When AmGeF7 (space group No. 4) is calculated with r²SCAN, the me*[010] is 40 m_e.
We ran r²SCAN on vanadium arsenide (VAs) (space group No. 109) and found that its interband contribution to ε2 at 0.5 eV is 37, its interband contribution to ε2 at 0.75 eV is 34, its interband contribution to ε2 at 1 eV is 23, its interband contribution to ε2 at 1.25 eV is 27, its interband contribution to ε2 at 1.5 eV is 32 and its interband contribution to ε2 at 2 eV is 20.
When Y2SiB3 (space group No. 69) is calculated with r²SCAN, the ħω_p (intraband, unscreened) is 4.57 eV, the smallest principal value of unscreened ħω_p is 4.11 eV, the energy of the lowest plasmon mode is 17.55 eV, the solar absorptivity of the opaque material is 53 %, the visible transmittance T_vis at a film thickness of 10 nm is 30 % and the spectral extent of optical hyperbolicity is 0.00 eV.
We ran r²SCAN on Ir and Sr on each other's sites in Sr2IrO5 (space group Pnma) (charge: 0) (remark: ends as another defect, in which an exchanged atom lies far from the site that it was given; Another defect let the crystal relax to a form that is 4 meV per atom lower, so the crystal is unstable at 0 K) and found that its close anti-site pair energy is 5.40 eV.
When strontium rhodium phosphide (Sr3Rh7P2) (space group No. 166) is calculated with r²SCAN, the G is 48.3 GPa, the Young's modulus of elasticity is 126 GPa, the Poisson ratio is 0.30, the density is 7.98 g/cm3, the bulk modulus of elasticity is 106 GPa and the universal elastic anisotropy (AU) is 0.39.
When Sr3TeS2 (space group No. 71) is calculated with r2SCAN+rVV10 shifted to the HSE06 gap, the refractive index at 589 nm for light polarized along a is 2.30, the refractive index nb at 589 nm is 2.29 and the refractive index along the c axis at 589 nm is 2.30.
We ran r²SCAN on VFeNi6 (space group P4/mmm) (remark: metallic, and in good metals electrons carry most of the heat) and found that its K/G is 2.04, its P-wave velocity VP is 6.52 km s⁻¹, its transverse sound velocity is 3.55 km s⁻¹, its average sound speed v_avg is 3.96 km s⁻¹, its θD is 533 K and its glass limit of κ_lat is 1.5 W m-1 K-1.
When MgZnTe2 (space group P-4m2) is calculated with r2SCAN+rVV10 and r2SCAN (remark: signs depend on the cell's orientation), the d15 is -2.8 pC/N and the d31 is -0.7 pC/N.
We ran r²SCAN on intermetallic SrLa2Co (space group No. 160) and found that its C11 is 42.0 GPa, its C12 is 27.8 GPa, its C13 is 10.7 GPa, its C33 is 28.6 GPa, its C44 is 6.9 GPa and its C14 is 0.7 GPa.
When chromium vanadium oxide (CrVO4) (space group No. 12) is calculated with HSE (remark: doubtful: it includes the strain energy of another functional's geometry), the formation energy from the elements is -2.34 eV per atom.
When a Hf2Si/Si(100) Schottky contact, with segregated Ga is calculated with r2SCAN with HSE06 band edges (remark: this method failed its lab check), the barrier height ΦBn is 0.37 eV and the barrier height ΦBp is 0.75 eV.
When vanadium nickel germanide (VNi6Ge) (space group No. 123) is calculated with r²SCAN, the net magnetic moment μ is 0.03 μB/atom.